{"formula": "Cs2Zn3GeP4", "sg": "C222", "xc": "r2SCAN+rVV10", "splitting of the top two valence bands [eV]": 0.00}
{"formula": "C6H15CdN9O3", "sg": "Cc", "xc": "r2SCAN+rVV10", "splitting of the top two valence bands [eV]": 0.00}